DFT results

Calculations on Al1 As2 Ti1 [Pmn2$_1$, No. 31] with PET-MAD, harmonic, on a structure that the potential relaxed and DFT didn't yield an upper-to-lower edge frequency ratio of the lowest phonon band gap (machine-learning potential, 1 if no gap) of 1.08, a MLIP zero-point energy E$_{ZPE}$ of 39.7 meV atom⁻¹ and a vibrational contribution to the entropy at T = 298 K (ML potential) of 113.2 J/(mol K).

Calculations on BaGe2O4 [P21/c] with PET-MAD, harmonic, at constant volume, on a structure that the potential relaxed and DFT didn't yield a harmonic phonon heat capacity at 298 K calculated with a machine-learned potential of 137.2 J/(mol K).